{"formula": "In2ScNa3S6", "sg": "C2/m", "xc": "GGA-PBEsol", "average high-frequency dielectric constant": 6.211, "linear CTE α_avg (300 K) [×10⁻⁶ K⁻¹]": 17.52, "Grüneisen constant γ at 300 K": 1.435, "constant-pressure heat capacity at 300 K [J/(mol K)]": 285.4, "entropy S at T = 298.15 K [J/(mol K)]": 377.4, "long-wavelength refractive index n_∞ averaged over polarisation directions": 2.492}
{"formula": "MgCa2C3N6", "sg": "C2/m", "xc": "GGA-PBEsol", "average high-frequency dielectric constant": 3.449, "linear CTE α_avg (300 K) [×10⁻⁶ K⁻¹]": 10.13, "Grüneisen constant γ at 300 K": 1.081, "constant-pressure heat capacity at 300 K [J/(mol K)]": 204.0, "entropy S at T = 298.15 K [J/(mol K)]": 199.8, "long-wavelength refractive index n_∞ averaged over polarisation directions": 1.857}
{"formula": "ordered Mg0.75Zn0.25F2", "sg": "Immm", "xc": "GGA-PBEsol", "average high-frequency dielectric constant": 2.125, "linear CTE α_avg (300 K) [×10⁻⁶ K⁻¹]": 9.549, "Grüneisen constant γ at 300 K": 0.958, "constant-pressure heat capacity at 300 K [J/(mol K)]": 62.40, "entropy S at T = 298.15 K [J/(mol K)]": 61.44, "long-wavelength refractive index n_∞ averaged over polarisation directions": 1.458}
{"formula": "ordered CaTe0.75Se0.25", "sg": "Pm-3m", "xc": "GGA-PBEsol", "average high-frequency dielectric constant": 6.706, "linear CTE α_avg (300 K) [×10⁻⁶ K⁻¹]": 16.95, "Grüneisen constant γ at 300 K": 1.619, "constant-pressure heat capacity at 300 K [J/(mol K)]": 49.30, "entropy S at T = 298.15 K [J/(mol K)]": 79.64, "long-wavelength refractive index n_∞ averaged over polarisation directions": 2.590}